First-principles data

According to DFT-r2SCAN, MgBeS2 (space group I-42d, tetragonal) has an energy above hull of 63 meV/atom, a cohesive energy of 4.24 eV/atom and a density of 2.23 g/cm³. According to r2SCAN+U, PrFeO3 (space group Pnma) (remark: 4f levels left out) has an energy above hull of 0.0 meV/atom, a density of 6.73 g/cm³ and a net moment without 4f moments of 0.00 μB per formula unit. As measured, PrFeO3 (Pnma) has a density of 6.789 g/cm³ (perovskite, from unit-cell volume). At the r2SCAN+U level, CaV4O8 (space group C2/m) shows an energy above hull of 90 meV/atom and a density of 3.75 g/cm³. According to r2SCAN+rVV10, C3H11N11O3 (space group P-1, triclinic) has an energy above hull of 435 meV/atom, a cohesive energy of 3.98 eV/atom and a density of 1.65 g/cm³. At the r2SCAN+rVV10 level, Na3Ba3As2P (space group P-62m, hexagonal) shows an energy above hull of 5 meV/atom, a cohesive energy of 3.24 eV/atom and a density of 4.17 g/cm³. According to DFT-r2SCAN, LiLa2HO3 (space group Immm, orthorhombic) has an energy above hull of 0.0 meV/atom, a cohesive energy of 5.69 eV/atom and a density of 6.38 g/cm³. Experiment gives it a density of 6.4 g/cm³ (orthorhombic, approximate value). At the r2SCAN+rVV10 level, MnMoS4 (manganese tetrathiomolybdate) (space group P-6m2, hexagonal) shows an energy above hull of 85 meV/atom, a cohesive energy of 4.44 eV/atom and a density of 4.34 g/cm³. At the r2SCAN+rVV10 level, C18H11IN2O (space group P-1, triclinic) shows an energy above hull of 262 meV/atom, a cohesive energy of 5.40 eV/atom, a density of 1.93 g/cm³ and a formation energy with spin-orbit coupling of 0.009 eV/atom. At the DFT-r2SCAN level, TlV5S8 (space group Cm, monoclinic) shows an energy above hull of 0.0 meV/atom, a cohesive energy of 4.67 eV/atom, a density of 4.63 g/cm³ and a formation energy with spin-orbit coupling of -1.153 eV/atom. Measurements on TlV5S8 (C2) find a density of 4.9 g/cm³ (measured density). According to r2SCAN+rVV10, MgHg2Cd2Se5 (space group I-4m2) has an energy above hull of 19 meV/atom, a cohesive energy of 2.61 eV/atom, a density of 6.17 g/cm³ and a formation energy with spin-orbit coupling of -0.672 eV/atom. According to r2SCAN+U, NiSnTaO6 (space group P4_2nm, tetragonal) has an energy above hull of 105 meV/atom, a density of 7.49 g/cm³ and a formation energy with spin-orbit coupling of -2.083 eV/atom. According to r2SCAN+U, CaCr4(PO4)4 (space group P1, triclinic) has an energy above hull of 96 meV/atom and a density of 3.40 g/cm³. According to r2SCAN+rVV10, Cs3Sc3ZrTe8 (space group R-3m, rhombohedral) has an energy above hull of 2 meV/atom, a cohesive energy of 4.14 eV/atom, a density of 4.94 g/cm³ and a formation energy with spin-orbit coupling of -1.396 eV/atom. At the r2SCAN+rVV10 level, BaSr4Te5 (space group I4/mmm, tetragonal) shows an energy above hull of 13 meV/atom, a cohesive energy of 4.29 eV/atom, a density of 4.87 g/cm³ and a formation energy with spin-orbit coupling of -2.034 eV/atom. According to r2SCAN+rVV10, C10H10Cu2O12 (space group P2_1/c, monoclinic) has an energy above hull of 126 meV/atom, a cohesive energy of 4.97 eV/atom and a density of 2.26 g/cm³. According to r2SCAN+U, LiFe(SeO4)2 (space group C2/m, monoclinic) has an energy above hull of 6 meV/atom and a density of 3.96 g/cm³. At the r2SCAN+rVV10 level, TlScI4 (space group C2/m, monoclinic) shows an energy above hull of 46 meV/atom, a cohesive energy of 3.22 eV/atom, a density of 5.27 g/cm³ and a formation energy with spin-orbit coupling of -1.115 eV/atom. According to DFT-r2SCAN, Mg6RuO8 (space group Fm-3m) has an energy above hull of 38 meV/atom, a cohesive energy of 5.20 eV/atom and a density of 4.13 g/cm³. According to DFT-r2SCAN, Ba3O2(PO4) (space group Cm, monoclinic) has an energy above hull of 115 meV/atom, a cohesive energy of 5.45 eV/atom and a density of 4.68 g/cm³. According to r2SCAN+rVV10, Cd4TeSe3 (space group Pmm2, orthorhombic) has an energy above hull of 8 meV/atom, a cohesive energy of 2.66 eV/atom, a density of 5.66 g/cm³ and a formation energy with spin-orbit coupling of -0.662 eV/atom. According to r2SCAN+rVV10, C16H20N8O8Zn (space group P-1, triclinic) has an energy above hull of 180 meV/atom, a cohesive energy of 4.80 eV/atom and a density of 1.75 g/cm³. According to DFT-r2SCAN, Sr3ZnAl4O10 (space group Pca2_1, orthorhombic) has an energy above hull of 0.0 meV/atom, a cohesive energy of 5.87 eV/atom and a density of 3.98 g/cm³. According to r2SCAN+rVV10, C6H17NO2P2 (space group P-1, triclinic) has an energy above hull of 69 meV/atom, a cohesive energy of 4.09 eV/atom and a density of 1.42 g/cm³. At the r2SCAN+rVV10 level, C10H14Cl4N4Zn (space group C2/c, monoclinic) shows an energy above hull of 166 meV/atom, a cohesive energy of 4.47 eV/atom and a density of 1.76 g/cm³. At the r2SCAN+U level, Al4V2O9 (space group P-3c1) shows an energy above hull of 36 meV/atom and a density of 4.31 g/cm³. At the r2SCAN+rVV10 level, Rb2SrPaSe4 (space group P2/m) shows an energy above hull of 0.0 meV/atom, a cohesive energy of 4.48 eV/atom, a density of 5.08 g/cm³ and a formation energy with spin-orbit coupling of -1.822 eV/atom. According to r2SCAN+rVV10, TcIBr3 (space group Cc, monoclinic) has an energy above hull of 6 meV/atom, a cohesive energy of 2.98 eV/atom, a density of 4.99 g/cm³ and a formation energy with spin-orbit coupling of -0.470 eV/atom. According to DFT-r2SCAN, TiO(SO4) (titanyl sulfate) (space group C2/c, monoclinic) has an energy above hull of 0.0 meV/atom, a cohesive energy of 5.34 eV/atom and a density of 3.16 g/cm³. In experiments on TiO(SO4) (orthorhombic, Pmn21), the density is 2.96 g/cm³. According to r2SCAN+U+rVV10, CsTlFe2Cl8 (space group C2/m) has an energy above hull of 35 meV/atom, a density of 3.19 g/cm³ and a formation energy with spin-orbit coupling of -1.282 eV/atom. At the DFT-r2SCAN level, Ra3SrCa2Mo2O12 (space group P-4m2, tetragonal) shows an energy above hull of 21 meV/atom, a cohesive energy of 5.67 eV/atom, a density of 6.82 g/cm³ and a formation energy with spin-orbit coupling of -2.881 eV/atom. At the DFT-r2SCAN level, Al2(B3O7)(OH) (space group Pnma, orthorhombic) shows an energy above hull of 1 meV/atom, a cohesive energy of 6.32 eV/atom and a density of 2.04 g/cm³. According to DFT-r2SCAN, Nd2CuGe2O8 (space group Cm, monoclinic) (remark: 4f levels left out) has an energy above hull of 0.0 meV/atom, a density of 6.20 g/cm³ and a net moment without 4f moments of 0.00 μB per formula unit.